Simulation summary

Within r2SCAN+rVV10, orthorhombic CsBiZnTe₃ (Cmcm) is found to have a calculated direct band gap of 0.89 eV. cubic Fr₂KScF₆ (Fm3̄m) was studied in DFT-HSE06, where its calculated direct band gap equals 8.69 eV, its bandgap calculated with spin–orbit coupling (SOC) equals 8.29 eV and its calculated min. direct gap (incl. SOC) equals 8.29 eV. monoclinic PbBr₃ (C2/m) was studied in DFT-HSE06, where its calculated direct band gap equals 2.67 eV, its bandgap calculated with spin–orbit coupling (SOC) equals 2.48 eV and its calculated min. direct gap (incl. SOC) equals 2.56 eV. Within HSEsol, Y-124 (Y124) is found to have a calculated direct band gap of 1.31 eV. monoclinic Co₂RhBr₈ (C2/m) was studied in DFT-HSE06, where its calculated direct band gap equals 0.23 eV. Within r2SCANh, tetragonal CdZnSi₂As₄ (I4̄) is found to have a calculated direct band gap of 1.83 eV, a bandgap calculated with spin–orbit coupling (SOC) of 1.76 eV, a crystal density of 4.90 g/cc and a signed distance to the hull of all other phases (positive above) of 11 meV atom⁻¹. monoclinic NaLi₂ScBr₆ (C2) was studied in DFT-HSE06, where its calculated direct band gap equals 4.67 eV, its bandgap calculated with spin–orbit coupling (SOC) equals 4.41 eV and its calculated min. direct gap (incl. SOC) equals 4.55 eV. Within DFT-HSE06, monoclinic NaWO₂N (C2/c) is found to have a calculated direct band gap of 4.24 eV.